DFT results

* ZrAgAuZn (space group F-43m): DFT (r2SCAN) λ at the reflectance dip 470 nm, reflectance at the dip 38 %
* Sc$_{3}$TaRu$_{4}$ (space group I4/mmm): DFT (r2SCAN) λ at the reflectance dip 420 nm, reflectance at the dip 47 %
* RbIrCdIn$_{2}$ (space group P4/mmm): DFT (r2SCAN) λ at the reflectance dip 410 nm, reflectance at the dip 43 %
* V$_{3}$AlB$_{4}$ (space group Pmmm): DFT (r2SCAN) λ at the reflectance dip 690 nm, reflectance at the dip 48 %
* Mg$_{3}$Au$_{2}$ (space group I4/mmm): DFT (r2SCAN) λ at the reflectance dip 620 nm, reflectance at the dip 80 %
* HfPSe (space group P4/nmm): r2SCAN+rVV10 λ at the reflectance dip 510 nm, reflectance at the dip 30 %
* Ca$_{6}$AuBi$_{5}$ (space group Cmmm): r2SCAN+rVV10 λ at the reflectance dip 400 nm, reflectance at the dip 30 %
* HfRu$_{6}$P$_{4}$ (space group P-6m2): DFT (r2SCAN) λ at the reflectance dip 540 nm, reflectance at the dip 51 %
* Cu$_{6}$AuZn$_{5}$ (space group Immm): DFT (r2SCAN) λ at the reflectance dip 480 nm, reflectance at the dip 45 %
* LaRu$_{4}$P$_{3}$ (space group P4/mmm): DFT (r2SCAN) λ at the reflectance dip 620 nm, reflectance at the dip 43 %
* SrHfRh (space group P4/nmm): DFT (r2SCAN) λ at the reflectance dip 520 nm, reflectance at the dip 39 %
* RbTe2O6 (space group Fd-3m): DFT (r2SCAN) λ at the reflectance dip 520 nm, reflectance at the dip 0.0 %
* Ca$_{2}$Zn$_{7}$Al (space group P-4m2): DFT (r2SCAN) λ at the reflectance dip 430 nm, reflectance at the dip 49 %
* Sc$_{5}$Ir$_{4}$Pd (space group P4/mmm): DFT (r2SCAN) λ at the reflectance dip 410 nm, reflectance at the dip 30 %
* CuAuZn$_{2}$ (space group Pmmn): DFT (r2SCAN) λ at the reflectance dip 450 nm, reflectance at the dip 43 %
* TaVRh (space group P4mm): DFT (r2SCAN) λ at the reflectance dip 480 nm, reflectance at the dip 54 %